Calculated properties

C3H4N4O (P21/c) by r2SCAN+rVV10 shifted to the HSE06 gap → refractive index at 589 nm (at 27° from a) 1.49, refractive index at 589 nm (at 50° from c) 1.89, refractive index at 589 nm (along b) 1.94
indium gallium aluminum phosphide (InGa$_{2}$AlP$_{4}$) (P$\bar{4}$2m) by HSE06 → calculated band gap 2.25 eV
Be$_{4}$O$_{7}$Te (F$\bar{4}$3m) by r²SCAN → calculated least direct gap 2.39 eV, calculated band gap with spin-orbit coupling 2.39 eV
SrLaAgSe3 (Cmcm) by LDA → volume 25.6 Å³/atom
zirconium rhodium iridium arsenide (Zr$_{2}$RhIrAs$_{2}$) (Pm) by r²SCAN → gap slope with pressure 47.4 meV/GPa, calculated gap slope with log volume -7.80 eV, calculated least direct gap slope with log volume -7.80 eV, hydrostatic bulk modulus 164 GPa
Ru-Pt-Al compound Ru$_{2}$PtAl$_{3}$ (Cmmm) by WC → density of states within about 0.2 eV of the Fermi level 0.262 states/eV per atom
LiSrAl3N4 (P-1) by r²SCAN → energy of formation -1.38 eV/atom
manganese indium oxide (Mn$_{2}$In$_{2}$O$_{7}$) (Fd$\bar{3}$m), (110) surface, half a layer of MnIn termination above 2 O by r2SCAN+U → moment within spheres of topmost atoms (Mn) 2.37 μB